| Formula | Space group | Theory | Δn at 589 nm (for hν < direct Eg) | Refractive index at 589 nm (for photon energies below the direct gap) |
|---|---|---|---|---|
| GeNb2O6 | C2/c | r2SCAN with independent particles and G0W0's gap, at 589 nm | 0.231 | 2.43 |